DFT results

At the r²SCAN+rVV10 level, Cl₂CsI (Pnma) shows a magnetic moment per atom of 0.00 μB/atom.
At the DFT (PBEsol) level, Sc₂Tc₃Ti (P3̄m1) shows a magnetic moment per atom of 0.00 μB/atom.
According to r²SCAN+rVV10, Ba₂Br₆Ca (P6̄2m) has a magnetic moment per atom of 0.00 μB/atom.
At the DFT (r2SCAN) level, Ge₂NbSb₂Zr (P4mm) shows a magnetic moment per atom of 0.00 μB/atom.
According to DFT (r2SCAN), AlB₂V₅ (I4/mcm) has a magnetic moment per atom of 0.00 μB/atom.
According to DFT (PBE), Sc₄SiTe₂ (I4/mcm) has a magnetic moment per atom of 0.25 μB/atom.
At the DFT (r2SCAN) level, Li₂RhSi₂ (I4₁/amd) shows a magnetic moment per atom of 0.00 μB/atom.
At the DFT (r2SCAN) level, BeO₄W (F4̄3m) shows a magnetic moment per atom of 0.00 μB/atom.
At the DFT (r2SCAN) level, As₂W (C2/m) shows a magnetic moment per atom of 0.00 μB/atom.
At the r²SCAN+rVV10 level, I₄NaRh (P2/c) shows a magnetic moment per atom of 0.00 μB/atom.
According to r²SCAN+rVV10, PH3S (P-1) has a magnetic moment per atom of 0.00 μB/atom.
According to r²SCAN+rVV10, Cl₆PbV₂ (R3) has a magnetic moment per atom of 0.00 μB/atom.
At the DFT (r2SCAN) level, B₂CCo₂La (I4/mmm) shows a magnetic moment per atom of 0.00 μB/atom.
At the DFT (r2SCAN) level, NO₆Sm₂Tc₂ (I4₁md) (remark: 4f moments left out) shows a magnetic moment per atom of 0.00 μB/atom.
According to r²SCAN+rVV10, Br₃GeRb (R3̄c) has a magnetic moment per atom of 0.00 μB/atom.
According to DFT (PBEsol), Sr3MoO6 (P21/c) has a magnetic moment per atom of 0.00 μB/atom.
According to WC, NiCu (R-3m) (on the lattice of PtCu) (remark: doubtful) has a magnetic moment per atom of 0.17 μB/atom.
According to r²SCAN+rVV10, CaNaSb (F4̄3m) has a magnetic moment per atom of 0.00 μB/atom.
At the DFT (r2SCAN) level, KHgScTe3 (Cmcm) shows a magnetic moment per atom of 0.00 μB/atom.
According to DFT (r2SCAN), Cs₃CuO₃ (C2/m) has a magnetic moment per atom of 0.00 μB/atom.
At the DFT (PBE) level, CsLu2F7 (Cmmm) shows a magnetic moment per atom of 0.00 μB/atom.
At the DFT (PBE) level, LiSiB6 (Immm) shows a magnetic moment per atom of 0.00 μB/atom.
At the DFT (r2SCAN) level, CuIr₂Na₂S₅ (R3m) shows a magnetic moment per atom of 0.00 μB/atom.
At the rev-vdW-DF2 level, AlC₂LiN₄ (C2/m) shows a magnetic moment per atom of 0.00 μB/atom.
According to DFT (r2SCAN), Ta6Cu4Ga3 (Pnma) has a magnetic moment per atom of 0.00 μB/atom.
According to DFT (r2SCAN), BaZr(BO3)2 (R-3) has a magnetic moment per atom of 0.00 μB/atom.
At the r²SCAN+rVV10 level, Hg4O2BrF (P1) shows a magnetic moment per atom of 0.00 μB/atom.
At the DFT (r2SCAN) level, Be₂MoNi₅ (I4/mmm) shows a magnetic moment per atom of 0.00 μB/atom.
At the DFT (r2SCAN) level, B₃CLu (Cmmm) shows a magnetic moment per atom of 0.00 μB/atom.
At the DFT (r2SCAN) level, GaPt₂Sb (P6̄m2) shows a magnetic moment per atom of 0.00 μB/atom.
At the r²SCAN+rVV10 level, HfNa₂O₆Te (R3̄) shows a magnetic moment per atom of 0.00 μB/atom.
According to DFT-LDA, CdCl2-type Cl₂Ni (at 3 GPa) has a magnetic moment per atom of 0.67 μB/atom.